{"compound": "La2Au2Bi", "space_group": "P4/mbm, #127", "method": "r²SCAN+rVV10", "ωp [eV]": 3.43, "Fermi velocity vF (rms) [×10⁵ m/s]": 5.28, "resistivity–mean free path product (ρλ) [×10⁻¹⁶ Ω m²]": 23.0, "minimum unscreened plasma frequency [eV]": 3.29, "largest principal value of ωp [eV]": 3.70, "ρλ along the most favorable axis [×10⁻¹⁶ Ω m²]": 19.2}
{"compound": "C22H10Cl4N2", "space_group": "P-1, #2", "method": "r²SCAN+rVV10", "formation enthalpy [eV per atom]": 0.06}
{"compound": "HgZn4STe4", "space_group": "I-4, #82", "method": "Stillinger-Weber (force field)", "remark": "without LO-TO splitting", "highest phonon wavenumber at q = 0 (without LO–TO splitting) [cm^-1]": 409}
{"compound": "Sb3O(PO4)3", "space_group": "P2_1/m, #11", "method": "DFT-r2SCAN", "number of electrons in occupied 2p states per O atom": 5.0, "mean energy of the filled oxygen 2p states measured from the valence band edge [eV]": -4.29}